Computed values

Sc$_3$Ru$_2$Ge$_3$ (space group No. 63) by r2SCAN -> N_3d(E$_F$) of Sc in states/(eV·Sc atom) 0.44, N_4d(E$_F$) of Ru in states/(eV·Ru atom) 0.45, N_4s(E$_F$) of Ge in states/(eV·Ge atom) 0.015, N_4p(E$_F$) of Ge in states/(eV·Ge atom) 0.16
Zr$_2$Ag$_2$GeSiAs$_2$ (space group No. 115) by r2SCAN -> magnitude of C$_Q$(Ge) 65.6 MHz, highest ν$_{NQR}$(Ge) 10.9 MHz, electric field gradient V$_{zz}$ at Si -5.80 ×10²¹ V/m², Si quadrupolar asymmetry parameter η$_Q$ 0.00, electric field gradient V$_{zz}$ at As 18.1 ×10²¹ V/m², As quadrupolar asymmetry parameter η$_Q$ 0.00
InAs/In$_{0.75}$Al$_{0.25}$As$_{0.6875}$P$_{0.3125}$ heterostructure, (001) orientation, at the in-plane lattice constant of In$_{0.75}$Al$_{0.25}$As by HSE06 + spin-orbit coupling -> conduction-band edge of In$_{0.75}$Al$_{0.25}$As$_{0.6875}$P$_{0.3125}$ above that of InAs 0.472 eV, valence-band edge of InAs above that of In$_{0.75}$Al$_{0.25}$As$_{0.6875}$P$_{0.3125}$ 0.270 eV, calculated band gap E$_g$ of InAs 0.316 eV, calculated band gap E$_g$ of In$_{0.75}$Al$_{0.25}$As$_{0.6875}$P$_{0.3125}$ 1.06 eV
YCF$_7$ (space group No. 140) by r²SCAN+rVV10 -> net magnetization 0.00 μB/atom